Computed values

Compound, Symmetry, System, Theory, Remark, Result
Ga2Te5, I4/m, "+2.25% uniaxial strain along [100], other dimensions held", MACE-MPA-0 (machine-learned potential), -, "energy relative to the unstrained cell 1.682 meV/atom; uniaxial stress, positive in tension 0.707 GPa"
tetragonal BaNb₅O₈, "P4/m, tetragonal", "+1.5% biaxial strain in the (001) plane, other dimensions held", PET-OMAD-S (machine-learned potential), -, "energy relative to the unstrained cell 6.574 meV/atom; mean in-plane stress, positive in tension 5.317 GPa"
alpha-carbon monoxide, -, -2.4% uniaxial strain along [001], r2SCAN+D4, -, "energy relative to the unstrained cell 0.325 meV/atom; uniaxial stress, positive in tension -0.031 GPa"
orthorhombic RbO₂Cl, "Cmcm, orthorhombic", +0.5% biaxial strain in the (001) plane, SevenNet-0 (machine-learned potential), doubtful: it relaxed to a cell whose proportions differ from the given one's by over 8%, "energy relative to the unstrained cell 0.091 meV/atom; mean in-plane stress, positive in tension 0.131 GPa"
tetragonal Cu₃Sc₃SiSe₈, "P4̄, tetragonal", "-3.6% biaxial strain in the (001) plane, other dimensions held", r2SCAN+SOC, -, "energy relative to the unstrained cell 21.75 meV/atom; mean in-plane stress, positive in tension -4.235 GPa"
orthorhombic ordered SnS₁.₅Se₀.₅, "Ima2, orthorhombic", -3% biaxial strain in the (001) plane, PET-MAD-S 1.6 (machine-learned potential), -, "energy relative to the unstrained cell 13.64 meV/atom; mean in-plane stress, positive in tension -3.072 GPa"
D022 TaPd₃, -, +1.5% biaxial strain in the (001) plane, CHGNet 0.3.0 (machine-learned potential), -, "energy relative to the unstrained cell 2.245 meV/atom; mean in-plane stress, positive in tension 1.472 GPa"
Sr2HgAsSb, Cmc21, +0.5% biaxial strain in the (001) plane, BEEF-vdW, -, "energy relative to the unstrained cell 0.327 meV/atom; mean in-plane stress, positive in tension 0.345 GPa"
tetragonal Nb₅MoCo₄, "P4/mmm, tetragonal", -0.5% biaxial strain in the (001) plane, PET-OMat-S (machine-learned potential), doubtful: it relaxed to a cell whose proportions differ from the given one's by over 8%, "energy relative to the unstrained cell 0.498 meV/atom; mean in-plane stress, positive in tension -1.073 GPa"
TiCuB, P-3m1, -3% biaxial strain in the (0001) plane, GGA-PBEsol, -, "energy relative to the unstrained cell 21.40 meV/atom; mean in-plane stress, positive in tension -10.12 GPa"
Lu2Sc6SbAs7, Imm2, -1% uniaxial strain along [010], PET-MAD-S 1.6 (machine-learned potential), -, "energy relative to the unstrained cell 1.341 meV/atom; uniaxial stress, positive in tension -1.965 GPa"
ZrAl3-type Pd₃In, -, "+2% uniaxial strain along [001], other dimensions held", PET-OMat-S (machine-learned potential), -, "energy relative to the unstrained cell 3.415 meV/atom; uniaxial stress, positive in tension 3.266 GPa"
tetragonal Cu₂CdTiS₄, "I4̄2m, tetragonal", -1.5% uniaxial strain along [100], r²SCAN, -, "energy relative to the unstrained cell 0.561 meV/atom; uniaxial stress, positive in tension -0.586 GPa"
rhombohedral Lu₆MoO₁₂, -, -3% uniaxial strain along [0001], PET-OMat-S+D3(BJ) (machine-learned potential), -, "energy relative to the unstrained cell 8.882 meV/atom; uniaxial stress, positive in tension -7.730 GPa"
orthorhombic YMoN₃, "Ama2, orthorhombic", +0.75% biaxial strain in the (010) plane, r²SCAN, -, "energy relative to the unstrained cell 1.280 meV/atom; mean in-plane stress, positive in tension 1.861 GPa"
Ruddlesden-Popper Sr₃Fe₂O₆, -, +3% shear strain between [001] and [110], rigid-ion Morse (force field), not the ground state, energy relative to the unstrained cell 1.677 meV/atom; shear stress 1.294 GPa